{"compound": "MgNi4O8", "space_group": "R-3m", "method": "HSE06", "HSE06 Young's modulus [GPa]": 189, "HSE06 shear modulus G [GPa]": 76, "modulus of volume elasticity [GPa]": 121.4}